Calculated properties

Formula	Space group	Method	Result
LiMnO(PO4)	P-1, triclinic	r2SCAN+U and HSE06	position of the strongest infrared absorption band 564 cm⁻¹; intensity of the strongest infrared line 2732 km/mol; summed IR intensity ΣI_IR 11023 km/mol; maximum polar-mode LO frequency ω_LO 1177 cm⁻¹
LaCoAs2	Cmmm, orthorhombic	r²SCAN	La 5d partial density of states at the Fermi level per eV per La atom 0.41; La 4f partial density of states at the Fermi level per eV per La atom 0.093; Co 3d partial density of states at the Fermi level per eV per Co atom 0.68; As 4s partial density of states at the Fermi level per eV per As atom 0.016; As 4p partial density of states at the Fermi level per eV per As atom 0.24